Q: What does MS0 give for NaRhF6 (R-3)?
A: The electronic DOS in a window of about ±0.2 eV centered on the Fermi energy is 0.630 states/eV per atom, the spin polarisation near the Fermi level is -100 % and the maximum atom-resolved spin moment is 1.199 μB.

Task: estimate the r²SCAN+rVV10 result for a-Ta$_{18.4}$Al$_{5.6}$Zr$_{5.6}$Si$_{1.6}$O$_{68.8}$ (remark: a learned potential made the glass).
Answer: volumetric mass density 6.45 g/cm³

Task: estimate the r²SCAN+U result for NiMn$_3$Am$_4$O$_{12}$ (P$\bar{1}$, No. 2).
Answer: Ni 3d projected DOS at the Fermi level (states/eV per Ni atom) 0.002, Mn 3d projected DOS at the Fermi level (states/eV per Mn atom) 0.030, Am 6d projected DOS at the Fermi level (states/eV per Am atom) 0.001, Am 5f projected DOS at the Fermi level (states/eV per Am atom) 0.066 and O 2p projected DOS at the Fermi level (states/eV per O atom) 0.009

Task: estimate the r²SCAN result for CuAl (Pm$\bar{3}$m, No. 221).
Answer: bare plasma frequency ω$_{pl}$ 7.30 eV, root mean square (RMS) electron velocity on the Fermi surface 9.93 ×10⁵ m/s and ρ·λ 9.95 ×10⁻¹⁶ Ω m²

Task: estimate the r²SCAN result for the Sc 2p core level of ScPd2In4 (P4/mmm) (reference: scandium, in space group 194).
Answer: binding energy E$_B$ (E$_F$ = 0) 398.53 eV, core-level shift 0.23 eV, initial-state contribution to the core-level shift 0.28 eV and screening contribution to the core-level shift -0.06 eV

Task: estimate the MACE-MPA-0 (machine-learned potential) result for BaCaPH (P6$_3$mc, No. 186).
Answer: formation energy from the elements -0.93 eV/atom

Q: What does r²SCAN+rVV10 give for InCr$_2$Te$_4$ (Fd$\bar{3}$m, No. 227)?
A: The spontaneous magnetization is 0.39 T and the electron spin polarisation at ε$_F$ is 75 %.

Task: estimate the r²SCAN with HSE06 band edges result for a TiGe$_2$/Cd$_2$SeTe(001) stack (remark: this method failed a lab check: a barrier's change between two contacts on one III–V crystal; this method failed a lab check: a barrier's change between two nitrides or other such compounds on Si or Ge).
Answer: Φ$_{Bn}$ -0.0619 eV and Φ$_{Bp}$ 1.16 eV

Task: estimate the r²SCAN result for TiW$_2$ (P$\bar{3}$m1, No. 164).
Answer: EFG V$_{zz}$ (Ti) 1.32 ×10²¹ V/m², η$_Q$(Ti) 0.04, magnitude of the Ti quadrupole coupling constant 7.91 MHz, maximum titanium nuclear quadrupole resonance (NQR) frequency 1.69 MHz, EFG V$_{zz}$ (W) -2.26 ×10²¹ V/m² and η$_Q$(W) 0.25

Q: What does r²SCAN+SOC give for mobile holes (h⁺) in Sr$_2$Mg$_2$As$_3$ (C2/m, No. 12) (remark: The undoped crystal's own electrons and holes change the coefficient by 10 μV/K or more up to 10¹⁸ per cm³ at 600 K and up to 10¹⁹ at 900 K, and the second set's often at heavier doping and lower temperature too. Those values hang on the gap, and on giving electrons and holes the same relaxation time. r2SCAN usually makes a gap too narrow. HSE06 gives these bands a gap of 1.00 eV)?
A: The peak τ-scaled power factor σS²/τ at 300 K is 7.0 ×10¹⁰ W/(m K² s), the peak τ-scaled power factor σS²/τ at 600 K is 14 ×10¹⁰ W/(m K² s) and the peak τ-scaled power factor σS²/τ at 900 K is 18 ×10¹⁰ W/(m K² s).

Q: What does r²SCAN shifted to the HSE06 gap+SOC give for RaPb(SO$_4$)$_2$ (Pmc2$_1$, No. 26)?
A: The static refractive index n(0) is 1.79, the ε$_{inf}$ is 3.21, the real refractive index (589 nm) is 1.82, the static electronic birefringence is 0.011, the 589 nm birefringence is 0.011 and the Abbe value is 46.

Task: estimate the HSE06+SOC result for electron carriers in SrGeO$_3$ (strontium metagermanate) (C2/c, No. 15).
Answer: peak τ-scaled power factor σS²/τ at 300 K 2.7 ×10¹⁰ W/(m K² s), peak τ-scaled power factor σS²/τ at 600 K 7.4 ×10¹⁰ W/(m K² s) and peak τ-scaled power factor σS²/τ at 900 K 13 ×10¹⁰ W/(m K² s)

Q: What does r²SCAN give for TiWIr6 (P4/mmm)?
A: The volume-normalized absorption cross section of a small nanosphere in water (400–700 nm) is 5.8 μm²/μm³ and the volume-normalized absorption cross section of a small nanosphere in water (700–1350 nm) is 2.5 μm²/μm³.

Q: What does r²SCAN+rVV10 with HSE06 band edges give for a S vacancy (V$_{S}$) in 2H-tungsten(IV) sulfide?
A: The ZPL (h⁺ capture at q = -1) is 1.23 eV, the Franck-Condon shift d$_{FC}$ for capture of a hole by a center of charge -1 is 0.11 eV, the ⟨ħω⟩ (h⁺ capture, initial q = -1) is 23 meV and the emission peak energy for radiative hole capture in charge state -1 is 1.13 eV.

Q: What does GGA-PBEsol give for Ba$_2$Mg$_2$As$_2$O (I4/mmm, No. 139)?
A: The computed band-gap energy is 0.24 eV.

Q: What does r²SCAN+SOC give for mobile holes (h⁺) in LiNbO$_2$ (lithium niobite) (R3m, No. 160)?
A: The peak thermoelectric power factor per relaxation time at 900 K for a thermopower magnitude of 100 μV/K or more is 24 ×10¹⁰ W/(m K² s).